DFT results

When TaNiRhZn in I-4m2, tetragonal (with the lattice vectors of TaIrRhZn) is calculated with r²SCAN (remark: doubtful), the direction-averaged ωp is 2.518 eV, the intraband plasma frequency ωp (E ∥ ab) is 2.296 eV and the product of resistivity and electron mean free path, averaged over directions is 22.71 10⁻¹⁶ Ω m².